tetragonal Ca2PdGa12 [P4/mmm]
functional: r2SCAN
energy above hull: 4 meV/atom
cohesive energy: 3.20 eV/atom
states at Fermi level: 0.25 per eV per atom
unenhanced Sommerfeld coefficient: 8.7 mJ/(mol K²)
density: 5.88 g/cm³

Co2O3 [Pbca]
functional: r2SCAN+U
vibrational entropy (50 K): 1.0 J/(mol K)
vibrational entropy (100 K): 6.0 J/(mol K)
vibrational entropy (200 K): 28.5 J/(mol K)
vibrational entropy (298 K): 55.0 J/(mol K)
vibrational entropy (600 K): 123.0 J/(mol K)
vibrational entropy (1000 K): 182.0 J/(mol K)